{"formula": "LiAuTe", "sg": "F-43m", "case": "element: Te", "xc": "r²SCAN+rVV10, harmonic", "ratio of the lowest phonon gap's upper edge to its lower (1 if there is no gap) by r2SCAN": 1.22, "zero-point energy by r2SCAN [meV per atom]": 25.9, "vibrational entropy at 298 K by r2SCAN [J/(mol K)]": 123.9, "mean frequency of Te's vibrations by r2SCAN [cm⁻¹]": 115, "mean force constant of Te by r2SCAN [N/m]": 109, "root-mean-square displacement of Te along one axis at 0 K by r2SCAN [Å]": 0.0381}
{"formula": "H3 V2 Zr1", "sg": "R-3m", "case": "element: H", "xc": "r²SCAN, harmonic", "ratio of the lowest phonon gap's upper edge to its lower (1 if there is no gap) by r2SCAN": 3.49, "zero-point energy by r2SCAN [meV per atom]": 143.9, "vibrational entropy at 298 K by r2SCAN [J/(mol K)]": 90.0, "mean frequency of H's vibrations by r2SCAN [cm⁻¹]": 1346, "mean force constant of H by r2SCAN [N/m]": 110, "root-mean-square displacement of H along one axis at 0 K by r2SCAN [Å]": 0.1163}
{"formula": "B2 YRh", "sg": "Pm-3m", "case": "at: M", "xc": "r²SCAN, harmonic", "ratio of the lowest phonon gap's upper edge to its lower (1 if there is no gap) by r2SCAN": 1, "zero-point energy by r2SCAN [meV per atom]": 23.8, "vibrational entropy at 298 K by r2SCAN [J/(mol K)]": 77.6, "lowest phonon at M (negative if imaginary) by r2SCAN [cm⁻¹]": 90}
{"formula": "Hf16 Li4 Pd17 Sn17", "sg": "I-4", "case": "element: Sn", "xc": "r²SCAN, harmonic", "ratio of the lowest phonon gap's upper edge to its lower (1 if there is no gap) by r2SCAN": 1.44, "zero-point energy by r2SCAN [meV per atom]": 28.7, "vibrational entropy at 298 K by r2SCAN [J/(mol K)]": 1917, "mean frequency of Sn's vibrations by r2SCAN [cm⁻¹]": 142, "mean force constant of Sn by r2SCAN [N/m]": 156, "root-mean-square displacement of Sn along one axis at 0 K by r2SCAN [Å]": 0.0337}
{"formula": "KBeH3", "sg": "R3m", "xc": "r²SCAN, harmonic", "ratio of the lowest phonon gap's upper edge to its lower (1 if there is no gap) by r2SCAN": 1.24, "zero-point energy by r2SCAN [meV per atom]": 127.6, "vibrational entropy at 298 K by r2SCAN [J/(mol K)]": 87.0, "harmonic heat capacity at 298 K by r2SCAN [J/(mol K)]": 72.0}
{"formula": "ZnAl2GeN4", "sg": "I-42m", "case": "element: Ge", "xc": "r²SCAN+rVV10, harmonic", "ratio of the lowest phonon gap's upper edge to its lower (1 if there is no gap) by r2SCAN": 1.07, "zero-point energy by r2SCAN [meV per atom]": 88.8, "vibrational entropy at 298 K by r2SCAN [J/(mol K)]": 105.6, "mean frequency of Ge's vibrations by r2SCAN [cm⁻¹]": 286, "mean force constant of Ge by r2SCAN [N/m]": 466, "root-mean-square displacement of Ge along one axis at 0 K by r2SCAN [Å]": 0.0323}
{"formula": "Be3 Co1 Ni1", "sg": "Cmcm", "case": "element: Ni", "xc": "r²SCAN, harmonic", "ratio of the lowest phonon gap's upper edge to its lower (1 if there is no gap) by r2SCAN": 1.26, "zero-point energy by r2SCAN [meV per atom]": 73.4, "vibrational entropy at 298 K by r2SCAN [J/(mol K)]": 76.5, "mean frequency of Ni's vibrations by r2SCAN [cm⁻¹]": 237, "mean force constant of Ni by r2SCAN [N/m]": 221, "root-mean-square displacement of Ni along one axis at 0 K by r2SCAN [Å]": 0.0369}
{"formula": "RbOH·2H2O", "sg": "I4mm", "xc": "r²SCAN+rVV10, harmonic", "ratio of the lowest phonon gap's upper edge to its lower (1 if there is no gap) by r2SCAN": 1.04, "zero-point energy by r2SCAN [meV per atom]": 195.5, "vibrational entropy at 298 K by r2SCAN [J/(mol K)]": 152.1}